formula, space group, method, vibrational entropy S_vib at T = 50 K [J/(mol K)], vibrational entropy S_vib at T = 100 K [J/(mol K)], vibrational entropy S_vib at T = 200 K [J/(mol K)], vibrational entropy S_vib at T = 298 K [J/(mol K)], vibrational entropy S_vib at T = 600 K [J/(mol K)], vibrational entropy S_vib at T = 1000 K [J/(mol K)]
stenonite (Sr₂Al(CO₃)F₅), -, r2SCAN, 19, 68, 169, 251, 424, 565
LaCuTe₂, #10, r2SCAN+rVV10, 29.2, 76.0, 137.6, 176.0, 244.8, 295.6
Na₂CdTeS, #156, r2SCAN+rVV10, 28.5, 76.5, 147.5, 194.0, 279.0, 342.5
K₂Zn₄Mn₂Si₄O₁₅, #44, r2SCAN+U, 43, 154, 367, 543, 929, 1250
α-Ce(SO₄)₂·4H₂O, -, r2SCAN+rVV10, 32, 99, 223, 334, 593, 826
MgSi16O32, P2/m, r2SCAN, 78, 216, 500, 755, 1377, 1931
InPSe₂S₂, #1, r2SCAN+rVV10, 31.2, 76.8, 148.2, 198.6, 296.4, 371.4
NiCoRhO4, P4122, r2SCAN+U, 4.9, 24.5, 77.0, 125.3, 231.0, 316.4
Ca₂Pd₃O₈, #166, r2SCAN, 10, 42, 130, 214, 406, 563
La3SbN2, Pmmn, r2SCAN, 31.2, 81.0, 156.0, 207.6, 306.6, 382.2
Al₅As₂PSe₃, #25, r2SCAN, 32, 97, 216, 306, 484, 620
MnPdAs, #189, r2SCAN, 21.3, 52.2, 96.3, 124.5, 175.8, 213.9
Cs₂Ga₂As₂O, #12, r2SCAN+rVV10, 42.7, 107.8, 203.7, 266.7, 384.3, 472.5
CoSnO₃, #161, r2SCAN+U, 4.0, 20.0, 59.0, 93.5, 169.0, 230.0
Ga₄V₂O₉, #165, r2SCAN+U, 9, 46, 153, 252, 476, 657
half-Heusler FeTiTe, -, r2SCAN, 4.2, 20.1, 54.3, 80.1, 129.9, 167.4